[r²SCAN] Al2PdBa [#63]: unit cell volume = 394.7 Å³, number of atoms in the cell = 16
[GGA-PBE] AsAl2BN4 [#6]: unit cell volume (8 atoms) = 78.49 Å³, volume per atom = 9.811 Å³
[GGA-PBE] CdHgSr4Ge2 [#166]: conventional cell volume (hexagonal axes) = 751.5 Å³, number of formula units Z = 3
[r²SCAN] Pt7Zr [#225]: conventional cell volume = 505.9 Å³, number of atoms in the cell = 32
[GGA-PBE] ReMo [#156]: unit cell volume = 61.87 Å³, number of atoms in the cell = 4
[MACE-MPA-0 (machine-learned potential)] ordered Mg0.5Zn0.25Hg0.25S0.25Se0.75 [#6]: unit cell volume = 209.8 Å³, number of atoms in the cell = 8
[SevenNet-l3i5+D3(BJ) (machine-learned potential)] ordered Hf0.5Ti0.5Br4 [#3]: cell volume = 307.2 Å³, number of atoms in the cell = 10
[LDA] HfV2C [Cmmm]: volume of the unit cell = 103.2 Å³, number of formula units Z = 2, volume per atom = 12.91 Å³